First-principles data

Task: estimate the r2SCAN result for Y₄Ga₂O₉ (P2₁/c).
Answer: phonon mean-free-path at a normalised accumulated thermal conductivity of 0.5 at 300 K (Peierls–Boltzmann equation, r²SCAN) 37.4 nm, r2SCAN BTE 4ph share of heat-carrying phonon scattering at T = 300 K 16.0 % and κ_lat/α_linear (r2SCAN, 300 K) 0.34 MW/m

Task: estimate the rVV10 result for C₈H₄As₂ (P2₁/c) (at 1.5 GPa).
Answer: atomic volume 13.2 Å^3/atom